First-principles data

Q: What does r2SCAN+rVV10 give for Cs₂NaSbS₄ (space group Fddd, no. 70)?
A: The principal component of the electric field gradient at the sulfur site is 19.3 ×10²¹ V/m², the quadrupole asymmetry parameter for sulfur is 0.03, the modulus of the sulfur nuclear quadrupole coupling e²Qq/h is 32.5 MHz and the highest pure quadrupole resonance frequency of sulfur is 16.2 MHz.

Q: What does r2SCAN give for CaLaPt₈B₂ (space group P6/mmm, no. 191)?
A: The principal component of the electric field gradient at the calcium site is 4.16 ×10²¹ V/m², the quadrupole asymmetry parameter for calcium is 0.00, the modulus of the calcium nuclear quadrupole coupling e²Qq/h is 4.10 MHz, the highest pure quadrupole resonance frequency of calcium is 0.879 MHz, the principal component of the electric field gradient at the lanthanum site is 15.0 ×10²¹ V/m² and the quadrupole asymmetry parameter for lanthanum is 0.00.

Task: estimate the r2SCAN+rVV10 result for BaYTe₂F (space group P4/mmm, no. 123).
Answer: principal component of the electric field gradient at the barium site 2.29 ×10²¹ V/m², quadrupole asymmetry parameter for barium 0.00, modulus of the barium nuclear quadrupole coupling e²Qq/h 13.1 MHz, highest pure quadrupole resonance frequency of barium 6.54 MHz, principal component of the electric field gradient at the yttrium site -8.80 ×10²¹ V/m² and quadrupole asymmetry parameter for yttrium 0.00

Q: What does r2SCAN give for Ti₂CBi (space group R3̄m, no. 166)?
A: The principal component of the electric field gradient at the titanium site is 2.65 ×10²¹ V/m², the quadrupole asymmetry parameter for titanium is 0.00, the modulus of the titanium nuclear quadrupole coupling e²Qq/h is 15.8 MHz, the highest pure quadrupole resonance frequency of titanium is 3.39 MHz, the principal component of the electric field gradient at the carbon site is 0.32 ×10²¹ V/m² and the quadrupole asymmetry parameter for carbon is 0.00.

Task: estimate the r2SCAN result for CsRuOsO₆ (space group Imma, no. 74).
Answer: principal component of the electric field gradient at the cesium site -2.90 ×10²¹ V/m², quadrupole asymmetry parameter for cesium 0.69, modulus of the cesium nuclear quadrupole coupling e²Qq/h 0.240 MHz, highest pure quadrupole resonance frequency of cesium 0.049 MHz, principal component of the electric field gradient at the ruthenium site -4.56 ×10²¹ V/m² and quadrupole asymmetry parameter for ruthenium 0.30

Q: What does r2SCAN+rVV10 give for BaSrMgRh (space group R3m)?
A: The principal component of the electric field gradient at the barium site is -2.15 ×10²¹ V/m², the quadrupole asymmetry parameter for barium is 0.00, the modulus of the barium nuclear quadrupole coupling e²Qq/h is 12.3 MHz, the highest pure quadrupole resonance frequency of barium is 6.14 MHz, the principal component of the electric field gradient at the strontium site is 0.84 ×10²¹ V/m² and the quadrupole asymmetry parameter for strontium is 0.00.

Task: estimate the r2SCAN+U result for NaNiF₄ (space group P2₁/c, no. 14).
Answer: principal component of the electric field gradient at the sodium site 1.30 ×10²¹ V/m², quadrupole asymmetry parameter for sodium 0.71, modulus of the sodium nuclear quadrupole coupling e²Qq/h 3.27 MHz, highest pure quadrupole resonance frequency of sodium 1.77 MHz, principal component of the electric field gradient at the nickel site -5.49 ×10²¹ V/m² and quadrupole asymmetry parameter for nickel 0.14

Q: What does r2SCAN give for rubidium metatitanate (space group Cmce, no. 64)?
A: The principal component of the electric field gradient at the titanium site is -3.15 ×10²¹ V/m², the quadrupole asymmetry parameter for titanium is 0.97, the modulus of the titanium nuclear quadrupole coupling e²Qq/h is 18.8 MHz and the highest pure quadrupole resonance frequency of titanium is 3.63 MHz.

Task: estimate the r2SCAN+rVV10 result for TlSnIF₂ (space group P2₁/m, no. 11).
Answer: principal component of the electric field gradient at the thallium site -6.66 ×10²¹ V/m², quadrupole asymmetry parameter for thallium 0.06, principal component of the electric field gradient at the tin site -24.0 ×10²¹ V/m², quadrupole asymmetry parameter for tin 0.29, principal component of the electric field gradient at the iodine site 9.85 ×10²¹ V/m² and quadrupole asymmetry parameter for iodine 0.52

Q: What does r2SCAN+rVV10 give for Y₅Au₂Te₂ (space group Cmce, no. 64)?
A: The principal component of the electric field gradient at the tellurium site is -3.42 ×10²¹ V/m².

Task: estimate the r2SCAN result for CdO (space group Pm-3n).
Answer: principal component of the electric field gradient at the cadmium site -9.84 ×10²¹ V/m², quadrupole asymmetry parameter for cadmium 0.00, principal component of the electric field gradient at the oxygen site 2.29 ×10²¹ V/m², quadrupole asymmetry parameter for oxygen 0.00, modulus of the oxygen nuclear quadrupole coupling e²Qq/h 1.42 MHz and highest pure quadrupole resonance frequency of oxygen 0.425 MHz

Task: estimate the r2SCAN result for NpPd₅Al₂ (space group I4/mmm, no. 139).
Answer: principal component of the electric field gradient at the aluminum site -0.49 ×10²¹ V/m², quadrupole asymmetry parameter for aluminum 0.03, modulus of the aluminum nuclear quadrupole coupling e²Qq/h 1.74 MHz and highest pure quadrupole resonance frequency of aluminum 0.522 MHz